DFT results

Crystal & Symmetry & System & Method & Remark & E$_{f}$ [eV per atom] \\
\hline
RaSnF₆ & #148 & - & DFT (PBEsol) & - & -3.08 \\
RhPtCuSn & No. 216 & - & DFT (r2SCAN) & - & -0.33 \\
TaWO$_{5}$ & No. 15 & - & r2SCAN+U & - & -2.63 \\
LiNpVO6 & P-1 & - & r2SCAN+U & - & -2.64 \\
Zr$_{4}$InSiN$_{2}$ & No. 187 & - & DFT (r2SCAN) & - & -1.23 \\
CoNi & Pmma & - & DFT (r2SCAN) & - & -0.02 \\
ZrAsP & No. 62 & - & r2SCAN+rVV10 & - & -1.02 \\
C$_{12}$H$_{32}$O$_{22}$Yb$_{2}$ & No. 2 & - & r2SCAN+rVV10 & - & -1.07 \\
MgY$_{2}$ScN & No. 123 & - & DFT (r2SCAN) & - & -0.88 \\
L21 Ru$_{2}$MnGa & - & using the r²SCAN-relaxed structure & RPA & from α-Mn & -0.30 \\
ZrTaNb & No. 156 & - & DFT (LDA) & doubtful: it includes the strain energy of another functional's geometry & 0.08 \\
Ca$_{3}$Fe$_{3}$(AsO$_{4}$)$_{4}$ & No. 14 & - & r2SCAN+U & - & -2.06 \\
Co$_{4}$InGe$_{3}$ & No. 146 & - & DFT (r2SCAN) & - & 0.06 \\
RhZrSbSe$_{5}$ & No. 12 & - & r2SCAN+rVV10 & - & -0.84 \\
chalcopyrite magnesium germanium phosphide & - & - & r2SCAN+rVV10 & - & -0.39 \\
BaRhTaO6 & P312 & - & DFT (r2SCAN) & - & -2.22 \\